Computed values

spinel CuRh₂S₄
functional: HSEsol
Debye temperature θ_D: 291 K